DFT results

Q: What does PBE0+SOC give for CsPbO6I [P312]?
A: The C33 is 42.21 GPa, the C44 is 10.22 GPa, the ν (Hill average) is 0.321, the aggregate compressional wave velocity VP is 3.624 km/s, the polycrystalline shear wave velocity is 1.860 km/s and the Debye temperature (elastic) is 231.1 K.